Crystal	Symmetry	System	experiment	Functional	Remark	Result
hexagonal Y$_{6}$RuTe$_{2}$	No. 189	-	-	r²SCAN+rVV10	-	Y 4d partial density of states at the Fermi level per eV per Y atom 0.92; Ru 4d partial density of states at the Fermi level per eV per Ru atom 0.62; Te 5s partial density of states at the Fermi level per eV per Te atom 0.009; Te 5p partial density of states at the Fermi level per eV per Te atom 0.061
P4/mmm PdHg(101) on Fm-3m LiH(100)	-	-	-	r²SCAN+rVV10	-	closest atomic contact across the interface 1.74 Å; interfacial dipole shift 1.56 eV
amorphous 71SnO$_{2}$-29ZrO$_{2}$ (mol%)	-	-	-	r²SCAN+rVV10	a learned potential made the glass	density (d) 6.189 g/cm³; Young's modulus of elasticity 132.252 GPa; average number of nearest neighbors per cation 6.074; average nearest-neighbor bond length 2.092 Å; energy of formation ΔE$_{f}$ -2.279 eV/atom
LiNbO3-type zinc metastannate	No. 161	zinc-site aluminum (Al$_{\mathrm{Zn}}$), growth conditions giving the lowest defect formation energy	-	r²SCAN with HSE06 band edges	further charges may be stable	defect formation energy of the +1 charge state for E$_{F}$ at the valence band edge -2.67 eV
monoclinic Na$_{2}$PuSnCl$_{8}$	No. 10	-	-	r²SCAN+rVV10 shifted to the HSE06 gap	-	b-axis refractive index at 589 nm 1.88; principal refractive index at 589 nm (axis inclined 28° to c) 1.96; n(589 nm) at 30° from the a axis 2.01
tetragonal Ba$_{4}$SnP$_{4}$	No. 137	-	-	r²SCAN + spin-orbit coupling	-	spin-splitting energy ΔE (VB) 0.00 meV; spin-splitting coefficient α$_{VB}$ 0.00 eV Å; energy separation of the spin-split conduction bands 0.00 meV; conduction-band spin-splitting coefficient α 0.00 eV Å
tetragonal SrCu$_{4}$Au$_{8}$	No. 139	-	-	DFT-r2SCAN	-	interband ε$_{2}$ at 3 eV 8.5; interband ε$_{2}$ at 5 eV 4.5
Nb5Mo4	I4/mmm	-	-	DFT-r2SCAN	-	average QTAIM atomic volume of Nb 16.0 Å^3; average QTAIM atomic volume of Mo 17.9 Å^3
Cs2KCl3	P-3m1	-	-	DFT-HSE06	-	theoretical density 2.886 g/cm³; mean nearest-neighbor separation 3.370 Å; cell length a 4.800 Å; cell parameter along the c axis 11.86 Å; average distance from the Cl site to its 6 nearest neighbors 3.407 Å
orthorhombic Y$_{2}$NiCu$_{3}$	No. 25	-	-	DFT-r2SCAN	-	hyperbolic bandwidth 0.00 eV; mean interband ε″ (800–2500 nm) 41
hexagonal Fe$_{6}$BSiGe	No. 174	-	-	DFT-r2SCAN	-	formation energy from the elements -0.19 eV/atom
antiperovskite Mg3NAs	Pm-3m	at 2.5 GPa	-	vdW-DF	-	calculated E$_{g}$ 1.40 eV
orthorhombic CrFeSi	No. 65	-	-	r²SCAN + spin-orbit coupling	-	magnetic anisotropy constant K 0.69 MJ/m³; magnetocrystalline anisotropy energy 0.071 meV per magnetic atom
vacancy-ordered double perovskite cesium hexachlorotitanate	-	-	density = 3.28 g/cm³ (298 K)	r²SCAN+rVV10	-	theoretical density 3.34 g/cm³; ΔE vs. competing phases -73 meV atom⁻¹; cohesive energy per atom 3.83 eV/atom
tetragonal MoPt$_{2}$Ag	No. 123	-	-	DFT-r2SCAN	-	molybdenum electric field gradient (EFG) asymmetry parameter 0.00; Ag-site V$_{zz}$ 2.02 ×10²¹ V/m²; silver electric field gradient (EFG) asymmetry parameter 0.00
Na3LiRu2O6	C2/m	-	-	DFT-HSE06	-	calculated minimum direct energy gap 2.16 eV